Calculations on CsKPtS2 (Imm2) with r2SCAN + SOC yield a valence-band spin splitting of 0.00 meV, a linear spin-splitting coefficient for holes of 0.08 eV Å and a spin-orbit-induced spin splitting in the conduction band of 13 meV.